{"compound": "orthorhombic Ga₁₂SbAs₂P₉", "space_group": "I222", "method": "r2SCAN+rVV10", "magnetic moment [μB per formula unit]": 0.00}